Computed values

trigonal Ag2InLaO4 (P-3m1) | DFT-PBEsol | unit cell volume 135.7 Å³ | number of formula units Z 1
tetragonal Co5FeGa2 (I4/mmm) | SevenNet-0 (machine-learned potential) | unit cell volume (Z = 2) 186.5 Å³
tetragonal CoPd2Sc (P4/mmm) | MS2 | unit cell volume 59.93 Å³ | number of atoms in the cell 4
monoclinic CuInMgTe3 (Cm) | DFT-PBEsol | unit cell volume 369.9 Å³ | number of atoms in the cell 12
hexagonal FeNi3 (P-6m2) | DFT-PBE | unit cell volume 44.29 Å³ | number of formula units Z 1
tetragonal Cd3O5Si (P4/nmm) | r²SCAN+rVV10 | unit cell volume (Z = 2) 230.4 Å³
cubic O3SrZr (Pm-3m) | SevenNet-l3i5 (machine-learned potential) | unit cell volume 73.95 Å³ | number of formula units Z 1 | volume per atom 14.79 Å³
SiTe2 (I-42d) | DFT (r2SCAN) | unit cell volume 415.4 Å³ | number of formula units Z 4
C15 NaPt2 | optB88-vdW | unit cell volume (24 atoms) 435.4 Å³
orthorhombic InO6Pb2Ta (Pmm2) | rev-vdW-DF2 | unit cell volume 144.9 Å³ | number of atoms in the cell 10
monoclinic Al4GeO8 (C2/m) | DFT-PBE | unit cell volume (Z = 2) 265.5 Å³
alpha-ThC2 (C2/c) | DFT (r2SCAN) | unit cell volume (12 atoms) 188.0 Å³ | volume per atom 15.67 Å³
LaBiO2I2 (P4mm) | PET-OMAD-S (machine-learned potential) | unit cell volume (Z = 1) 153.4 Å³ | volume per atom 25.57 Å³
HfTi2Mo (Immm) | DFT (r2SCAN) | unit cell volume (Z = 2) 143.5 Å³ | volume per atom 17.94 Å³
Y2SbAs (P4/mmm) | LAK | unit cell volume (4 atoms) 113.4 Å³
cubic Co8In3Mn4Zn (Pm-3m) | DFT (r2SCAN) (remark: doubtful) | unit cell volume (16 atoms) 208.9 Å³ | volume per atom 13.05 Å³